First-principles data

CsGdTe₂ [R-3m, #166] / r2SCAN+rVV10 / Curie–Weiss temperature -8.5 K
Gd₃InO₆ [Cmc2₁, #36] / r2SCAN / Curie–Weiss temperature -18 K
V₃BrCl₇ [Cm, #8] / r2SCAN+U+rVV10 / Curie–Weiss temperature 127 K
Sr2NbMoO6 [C2/m] / r2SCAN / Curie–Weiss temperature -615 K
CsAg₂CrCl₈ [P-1, #2] / r2SCAN+U+rVV10 / Curie–Weiss temperature -23 K
Fe₂OsCl₈ [P1, #1] / r2SCAN+U+rVV10 / Curie–Weiss temperature -67 K
In₇IrVO₈ [F-43m, #216] / r2SCAN / Curie–Weiss temperature 1.1 K
La₁₂Co₆Zn [Im-3, #204] / r2SCAN / Curie–Weiss temperature 193 K